DFT results

Al2BSb3 [I-4m2, tetragonal] was studied in r²SCAN, where its shear modulus (VRH average) equals 39.50 GPa, its polycrystalline Young's modulus (Hill) equals 98.62 GPa, its elastic stiffness coefficient c11 equals 121.1 GPa, its elastic stiffness coefficient c12 equals 24.32 GPa and its elastic stiffness coefficient c13 equals 45.26 GPa.
Ti3Nb2AlRu6 [C2/m, monoclinic] was studied in PET-OMat-S (machine-learned potential), where its shear modulus (VRH average) equals 98.48 GPa, its polycrystalline Young's modulus (Hill) equals 255.8 GPa, its highest phonon frequency at q = 0 for the cell used in the calculation equals 310.4 cm⁻¹, its ΔE_mix vs. P4/mmm TiNbRu2 and P4/mmm TiAlRu2 equals -56.23 meV atom⁻¹, its Poisson's ratio from the Hill-averaged bulk and shear moduli equals 0.298 and its longitudinal acoustic velocity (polycrystalline average) equals 6.212 km/s.
SrIn3 [R-3m, rhombohedral] was studied in PET-OMat-S (machine-learned potential) (remark: doubtful: it relaxed to a cell whose proportions differ from the given one's by over 8%), where its shear modulus (VRH average) equals 8.42 GPa, its polycrystalline Young's modulus (Hill) equals 22.94 GPa, its elastic stiffness coefficient c11 equals 51.03 GPa, its elastic stiffness coefficient c12 equals 19.84 GPa, its elastic stiffness coefficient c13 equals 25.03 GPa and its elastic stiffness coefficient c33 equals 25.80 GPa.
Ca2Ni3PdGe2P2 [C2, monoclinic] was studied in PET-OMat-S (machine-learned potential), where its shear modulus (VRH average) equals 44.71 GPa, its polycrystalline Young's modulus (Hill) equals 116.3 GPa, its Poisson's ratio from the Hill-averaged bulk and shear moduli equals 0.300, its longitudinal acoustic velocity (polycrystalline average) equals 5.177 km/s, its shear sound speed (polycrystalline) equals 2.766 km/s and its θ_D from the mean sound velocity equals 363.6 K.